Calculated properties

C11b MoSi2 / r2SCAN+D3 / cell volume V: 78.96 Å³ / number of formula units Z: 2
AlVO4 (space group C2/m, no. 12) / r2SCAN+rVV10 / volume of the unit cell: 253.0 Å³ / number of formula units Z: 4
Ga2Al2SbPAs2 (space group Aem2) / PET-OMat-S (machine-learned potential) / unit cell volume: 780.8 Å³ / number of formula units Z: 4 / volume per atom: 24.40 Å³
Rh2ZnSn (space group Fm-3m, no. 225) / r²SCAN / unit cell volume: 239.0 Å³ / number of formula units Z: 4
Cu2CdSnSe4 (space group C2, no. 5) / rev-vdW-DF2 / volume of the conventional unit cell: 331.3 Å³ / number of atoms in the cell: 16 / volume per atom: 20.71 Å³
Rb2CuScF6 (space group Fm-3m, no. 225) / r2SCAN+rVV10 / conventional cell volume (Z = 4): 602.4 Å³ / volume per atom: 15.06 Å³
KCaBO3 (space group C2/m) / r²SCAN / unit-cell volume: 321.8 Å³ / number of atoms in the cell: 24
LuBr3 (space group P63/mmc, no. 194) / HSE06+D3 / volume of the conventional unit cell: 281.9 Å³ / number of formula units Z: 2